Simulation summary

LaAc3Te6 [R-3c] by r2SCAN+D4 → unit cell volume (hexagonal axes) 2201 Å³, number of formula units Z 6
Pb4CGe3 [P3m1] by LDA → unit cell volume (8 atoms) 205.2 Å³, volume per atom 25.65 Å³
WPtPd [Imm2] by r2SCAN → unit cell volume 90.32 Å³, number of formula units Z 2
SrAu2SnSe4 [I222] by r2SCAN → unit cell volume (Z = 2) 460.2 Å³, volume per atom 28.76 Å³